r²SCAN run on TiTa2Nb3 [#123], fixed TiTa2Mo3 cell finished: frequency of the lowest Γ-point optical mode (negative values denote imaginary frequencies) = 54.67 1/cm
r²SCAN run on ordered PbBeS0.5Se1.5 [#156] finished: frequency of the lowest Γ-point optical mode (negative values denote imaginary frequencies) = -25.34 1/cm
r²SCAN run on MgCd2S3 [P3m1], -3% biaxial strain in the (0001) plane finished: frequency of the lowest Γ-point optical mode (negative values denote imaginary frequencies) = 25.82 1/cm, direction-averaged optical dielectric constant = 4.829, orientationally averaged refractive index in the long-wavelength limit = 2.197
r2SCAN+rVV10 run on SnMoSe4 [Cm] finished: frequency of the lowest Γ-point optical mode (negative values denote imaginary frequencies) = 49.46 1/cm
r²SCAN run on Zn3TeS2 [#24] finished: frequency of the lowest Γ-point optical mode (negative values denote imaginary frequencies) = 52.13 1/cm, direction-averaged optical dielectric constant = 8.376, orientationally averaged refractive index in the long-wavelength limit = 2.894
PBEsol run on CuMgBi [#12] finished: frequency of the lowest Γ-point optical mode (negative values denote imaginary frequencies) = 35.69 1/cm
HSE06 run on Zr2AgZn [#123] finished: frequency of the lowest Γ-point optical mode (negative values denote imaginary frequencies) = 99.07 1/cm
r²SCAN run on ordered BeCd0.5Zn1.5Te3 [#156], +4.5% [1-100]/[11-20] shear strain finished: frequency of the lowest Γ-point optical mode (negative values denote imaginary frequencies) = 24.89 1/cm, direction-averaged optical dielectric constant = 7.495, orientationally averaged refractive index in the long-wavelength limit = 2.738
PBEsol run on C15 HfV2 [#227] finished: frequency of the lowest Γ-point optical mode (negative values denote imaginary frequencies) = -34.61 1/cm
PET-OMAD-S (machine-learned potential) run on HfSeH2 [#160] finished: frequency of the lowest Γ-point optical mode (negative values denote imaginary frequencies) = 183.2 1/cm
PET-OMat-S (machine-learned potential) run on Al7As5Sb2 [R3m], at 3 GPa finished: frequency of the lowest Γ-point optical mode (negative values denote imaginary frequencies) = 32.61 1/cm